Simulation summary

CGe<sub>2</sub>Si (P-4m2, #115) was studied in PBEsol, where its cell volume V equals 65.08 Å³ and its number of formula units Z equals 1.
Within rev-vdW-DF2, S<sub>2</sub>Te<sub>4</sub>V<sub>3</sub> (P3m1, #156) is found to have a conventional cell volume (Z = 1) of 202.8 Å³ and a volume per atom of 22.54 Å³.
Within optB86b-vdW, PbSb<sub>2</sub>Te<sub>4</sub> (R-3m, #166) is found to have a cell volume (hexagonal axes) of 689.0 Å³ and a number of formula units Z of 3.
Within r2SCAN+rVV10, Cu<sub>2</sub>CrSe<sub>4</sub> (copper chromium selenide) (P-42m, #111) is found to have a volume of the unit cell (7 atoms) of 156.0 Å³.
Within PET-OMat-S (machine-learned potential), YPdCdGe<sub>2</sub> (yttrium palladium cadmium germanide) (F222, #22) is found to have a unit cell volume (20 atoms) of 398.5 Å³ and a volume per atom of 19.92 Å³.
Within r2SCAN, PtRh<sub>2</sub>O<sub>4</sub> (platinum rhodium oxide) (P-3m1, #164) is found to have a unit-cell volume of 83.58 Å³ and a number of atoms in the cell of 7.
Within PBEsol, tetragonal FOY is found to have a conventional cell volume (Z = 2) of 77.82 Å³.
Within r2SCAN, SbB7P6As2 (P3m1) is found to have a cell volume of 219.3 Å³, a number of atoms in the cell of 16 and a volume per atom of 13.70 Å³.
Within r2SCAN, Na<sub>2</sub>TaBiO<sub>6</sub> (sodium tantalum bismuth oxide) (R3, #146) is found to have a unit cell volume (hexagonal axes, Z = 3) of 371.5 Å³.
Within PBEsol, SSeSi (I2<sub>1</sub>2<sub>1</sub>2<sub>1</sub>, #24) is found to have a volume of the conventional unit cell (12 atoms) of 283.1 Å³.
Within r2SCAN+rVV10, O<sub>6</sub>SiSnZr (Cccm, #66) is found to have a volume of the unit cell (Z = 8) of 807.8 Å³.
Within r2SCAN+U, CaYTi<sub>2</sub>O<sub>6</sub> (calcium yttrium titanium oxide) (P2<sub>1</sub>, #4) is found to have a conventional cell volume (20 atoms) of 228.4 Å³.
Within PBE0+SOC, Br<sub>3</sub>CdCl<sub>3</sub>RbSb (P1, #1) is found to have a cell volume (Z = 1) of 325.4 Å³.
VSiP (P4/nmm) was studied in SevenNet-l3i5 (machine-learned potential), where its conventional cell volume (Z = 2) equals 82.26 Å³.
NiPd intermetallic (R-3m, #166) was studied in MACE-MPA-0 (machine-learned potential), where its cell volume V (hexagonal axes) equals 160.1 Å³ and its number of formula units Z equals 6.
BiMnVO5 (P-1) was studied in r2SCAN+U, where its unit-cell volume (16 atoms) equals 219.8 Å³.